r2SCAN, harmonic gives alpha-tungsten monoboride (WB) (I41/amd, no. 141) a r2SCAN upper-to-lower edge frequency ratio of the lowest phonon band gap (1 if no gap) of 2.15, a zero-point energy (ZPE) calculated with r2SCAN of 68.6 meV atom⁻¹ and a vibrational contribution to the entropy at 298 K using the r²SCAN functional of 39.4 J/(mol K). Experiment gives it a standard entropy of 33.1 J/(mol K) (tetragonal, 298 K).
r2SCAN, harmonic predicts that Ti3MoGa2 (P-3m1) has a r2SCAN upper-to-lower edge frequency ratio of the lowest phonon band gap (1 if no gap) of 1.00, a zero-point energy (ZPE) calculated with r2SCAN of 38.7 meV atom⁻¹ and a vibrational contribution to the entropy at 298 K using the r²SCAN functional of 165.6 J/(mol K).